Simulation summary

[r2SCAN+rVV10 with HSE06 band edges] RbSmSe2(10-14) [R-3m] on SrGa4O7(001) [C2/c] (remark: 4f levels left out): VBO (RbSmSe2 − SrGa4O7) = 2.07 eV, CBO (RbSmSe2 − SrGa4O7) = 0.21 eV
[LDA] Cl2O2Pb2Zn (space group C2/m): calculated lowest direct band-gap energy E_dir = 2.491 eV